Within r2SCAN, Bi₃MgZn₂O₈ in P1̄, #2 is found to have a product of resistivity and electron mean free path along the least favourable axis of 142 ×10⁻¹⁶ Ω m² and a current spin polarisation P of -15 %. Within r2SCAN, ZrRhIn₂ in I4/mmm, #139 is found to have a ΔHf of -0.5 eV atom⁻¹.